{"formula": "CsCdF2I", "sg": "Pmmm", "xc": "DFT (PBE)", "orientationally averaged effective hole mass (harmonic average) [m_0]": 0.728}
{"formula": "YGaN2", "sg": "P3m1", "case": "-0.75% biaxial strain in the (11-20) plane", "xc": "DFT (PBEsol)", "remark": "doubtful", "orientationally averaged effective hole mass (harmonic average) [m_0]": 1.786}
{"formula": "GaBP₂", "sg": "P4̄m2, #115", "xc": "DFT (PBEsol)", "remark": "doubtful: the gap is so narrow that the bands may be inverted", "orientationally averaged effective hole mass (harmonic average) [m_0]": 0.237}
{"formula": "lead chloride (PbCl₂)", "sg": "Fm3̄m, #225", "case": "with the lattice vectors of BaCl₂", "xc": "rSCAN", "remark": "doubtful", "orientationally averaged effective hole mass (harmonic average) [m_0]": 1.874}
{"formula": "NaCl-type calcium selenide", "xc": "DFT (PBEsol)", "orientationally averaged effective hole mass (harmonic average) [m_0]": 0.377, "G_Hill [GPa]": 34.63, "isotropic Young's modulus in the Voigt–Reuss–Hill (VRH) scheme [GPa]": 85.02, "elastic stiffness c11 [GPa]": 118.4, "elastic stiffness c12 [GPa]": 18.84}
{"formula": "ordered RbI₀.₂₅Br₀.₇₅", "sg": "Pm3̄m, #221", "xc": "DFT (PBEsol)", "orientationally averaged effective hole mass (harmonic average) [m_0]": 1.183, "G_Hill [GPa]": 6.40, "isotropic Young's modulus in the Voigt–Reuss–Hill (VRH) scheme [GPa]": 16.48, "Γ-point frequency of the computational cell's topmost phonon branch [cm-1]": 106.2, "energy relative to the composition-weighted average of RbI and RbBr in their Fm3̄m forms [meV/atom]": 13.38, "Poisson's ratio from the Hill-averaged bulk and shear moduli": 0.287}
{"formula": "ScAuSi", "sg": "F-43m", "xc": "DFT (PBEsol)", "orientationally averaged effective hole mass (harmonic average) [m_0]": 0.358, "G_Hill [GPa]": 50.10, "isotropic Young's modulus in the Voigt–Reuss–Hill (VRH) scheme [GPa]": 131.8, "elastic stiffness c11 [GPa]": 164.8, "elastic stiffness c12 [GPa]": 95.37}
{"formula": "yttrium niobate (YNbO₄)", "sg": "P2₁/c, #14", "xc": "DFT (PBE)", "orientationally averaged effective hole mass (harmonic average) [m_0]": 4.828}
{"formula": "thallium bismuth sulfide (TlBiS₂)", "sg": "R3̄m, #166", "xc": "DFT (PBE)", "remark": "doubtful: the gap is so narrow that the bands may be inverted", "orientationally averaged effective hole mass (harmonic average) [m_0]": 0.143}
{"formula": "zinc-blende ZnS", "sg": "F-43m", "case": "+1.6% biaxial strain in the (001) plane, other dimensions held", "xc": "r2SCAN meta-GGA", "orientationally averaged effective hole mass (harmonic average) [m_0]": 0.397, "E(ε) − E(0) [meV/atom]": 5.059, "average in-plane normal stress (+ tensile, − compressive) [GPa]": 2.521, "experiment": "unstrained ZnS (zincblende, F-43m): hole mass 0.59 m_e (300 K)"}
{"formula": "LaGeAlTiO₆", "sg": "F4̄3m, #216", "xc": "SCAN", "remark": "doubtful", "orientationally averaged effective hole mass (harmonic average) [m_0]": 1.226}
{"formula": "magnesium oxide (MgO)", "sg": "Fm3̄m, #225", "case": "under uniaxial strain of +1.6% in the [001] direction, other dimensions fixed", "xc": "DFT (PBE)", "orientationally averaged effective hole mass (harmonic average) [m_0]": 0.855}